Calculated properties

wurtzite ZnO (space group P63mc), Li on Zn's site next to Mg on Zn's site / HSE06 (remark: Li_Zn probably holds its hole too weakly here) / pairing energy (E$_{F}$ at midgap, positive if bound): -0.01 eV / pairing energy (E$_{F}$ at the CBM, positive if bound): -0.01 eV
rhombohedral perovskite LaAlO$_{3}$, V$_{\mathrm{O}}$–V$_{\mathrm{Al}}$ complex / HSE06 (remark: the host may rearrange around v_Al–v_O(+2); a level of v_Al–v_O may be missing) / pairing energy ((V$_{\mathrm{Al}}$-V$_{\mathrm{O}}$)$^{2+}$ formed from V$_{\mathrm{Al}}^{0}$ + V$_{\mathrm{O}}^{2+}$, positive if bound): 1.64 eV
tetragonal GeO$_{2}$, V$_{\mathrm{O}}$–Si$_{\mathrm{Ge}}$ complex / HSE06 / pairing energy ((Si$_{\mathrm{Ge}}$-V$_{\mathrm{O}}$)$^{2+}$ formed from Si$_{\mathrm{Ge}}^{0}$ + V$_{\mathrm{O}}^{2+}$, positive if bound): 0.25 eV / pairing energy ((Si$_{\mathrm{Ge}}$-V$_{\mathrm{O}}$)$^{0}$ formed from Si$_{\mathrm{Ge}}^{0}$ + V$_{\mathrm{O}}^{0}$, positive if bound): 0.12 eV
beta-Ga2O3 (space group C2/m), Sn on Ga's site next to a vacancy of Ga / PBE0 (remark: Sn_Ga–v_Ga(+2) can rearrange into a lower defect; the host may rearrange around Sn_Ga–v_Ga(+2); Sn_Ga–v_Ga can rearrange into a lower defect; v_Ga(+1) can rearrange into a lower defect; the host may rearrange around v_Ga(+1); v_Ga can rearrange into a lower defect) / pairing energy ((Sn$_{\mathrm{Ga}}$-V$_{\mathrm{Ga}}$)$^{2+}$ formed from Sn$_{\mathrm{Ga}}^{+}$ + V$_{\mathrm{Ga}}^{+}$, positive if bound): 0.33 eV
β-Si$_{3}$N$_{4}$, H$_{\mathrm{i}}$–C$_{\mathrm{N}}$ complex / HSE06 / pairing energy ((C$_{\mathrm{N}}$-H$_{\mathrm{i}}$)$^{2+}$ formed from C$_{\mathrm{N}}^{+}$ + H$_{\mathrm{i}}^{+}$, positive if bound): -0.85 eV / pairing energy ((C$_{\mathrm{N}}$-H$_{\mathrm{i}}$)$^{0}$ formed from C$_{\mathrm{N}}^{-}$ + H$_{\mathrm{i}}^{+}$, positive if bound): 2.19 eV / pairing energy ((C$_{\mathrm{N}}$-H$_{\mathrm{i}}$)$^{2-}$ formed from C$_{\mathrm{N}}^{-}$ + H$_{\mathrm{i}}^{-}$, positive if bound): -0.34 eV
Si$_{2}$N$_{2}$O (space group Cmc2$_{1}$), V$_{\mathrm{Si}}$–F$_{\mathrm{O}}$ complex / r²SCAN (remark: F_O–v_Si(-3) may not be converged; the host may rearrange around v_Si(-2); v_Si can rearrange into a lower defect) / pairing energy ((F$_{\mathrm{O}}$-V$_{\mathrm{Si}}$)$^{3-}$ formed from F$_{\mathrm{O}}^{-}$ + V$_{\mathrm{Si}}^{2-}$, positive if bound): 5.12 eV
bixbyite In$_{2}$O$_{3}$, Zn$_{\mathrm{In}}$–Zn$_{\mathrm{In}}$ complex / r²SCAN / pairing energy ((Zn$_{\mathrm{In}}$-Zn$_{\mathrm{In}}$)$^{0}$ formed from Zn$_{\mathrm{In}}^{0}$ + Zn$_{\mathrm{In}}^{0}$, positive if bound): 0.42 eV / pairing energy ((Zn$_{\mathrm{In}}$-Zn$_{\mathrm{In}}$)$^{2-}$ formed from Zn$_{\mathrm{In}}^{-}$ + Zn$_{\mathrm{In}}^{-}$, positive if bound): -0.37 eV
monoclinic ZrO$_{2}$ (space group P2$_{1}$/c), F$_{\mathrm{i}}$–Ga$_{\mathrm{Zr}}$ complex / HSE06 (remark: the host may rearrange around F_i(0); F_i can rearrange into a lower defect) / pairing energy ((Ga$_{\mathrm{Zr}}$-F$_{\mathrm{i}}$)$^{0}$ formed from Ga$_{\mathrm{Zr}}^{0}$ + F$_{\mathrm{i}}^{0}$, positive if bound): 2.23 eV
quartz (SiO$_{2}$) (space group P3$_{2}$21), H$_{\mathrm{i}}$–C$_{\mathrm{O}}$ complex / HSE06 / pairing energy (E$_{F}$ at the VBM, positive if bound): -2.92 eV / pairing energy (E$_{F}$ at midgap, positive if bound): 3.30 eV / pairing energy (E$_{F}$ at the CBM, positive if bound): -0.29 eV / pairing energy (neutral defects, positive if bound): 4.98 eV
HfZrO$_{4}$ (space group Pc), Sr$_{\mathrm{Hf}}$–Al$_{\mathrm{Zr}}$ complex, ordered alloy phase / r²SCAN / pairing energy ((Al$_{\mathrm{Zr}}$-Sr$_{\mathrm{Hf}}$)$^{3-}$ formed from Al$_{\mathrm{Zr}}^{-}$ + Sr$_{\mathrm{Hf}}^{2-}$, positive if bound): -0.02 eV
ZB InP, H$_{\mathrm{i}}$–Mg$_{\mathrm{In}}$ complex / HSE06 / pairing energy ((Mg$_{\mathrm{In}}$-H$_{\mathrm{i}}$)$^{0}$ formed from Mg$_{\mathrm{In}}^{-}$ + H$_{\mathrm{i}}^{+}$, positive if bound): 0.67 eV
B1 MgO, Ti$_{\mathrm{Mg}}$–Na$_{\mathrm{Mg}}$ complex / HSE06 / pairing energy ((Na$_{\mathrm{Mg}}$-Ti$_{\mathrm{Mg}}$)$^{+}$ formed from Na$_{\mathrm{Mg}}^{-}$ + Ti$_{\mathrm{Mg}}^{2+}$, positive if bound): 0.95 eV / pairing energy ((Na$_{\mathrm{Mg}}$-Ti$_{\mathrm{Mg}}$)$^{0}$ formed from Na$_{\mathrm{Mg}}^{-}$ + Ti$_{\mathrm{Mg}}^{+}$, positive if bound): 0.52 eV / pairing energy ((Na$_{\mathrm{Mg}}$-Ti$_{\mathrm{Mg}}$)$^{-}$ formed from Na$_{\mathrm{Mg}}^{-}$ + Ti$_{\mathrm{Mg}}^{0}$, positive if bound): 0.09 eV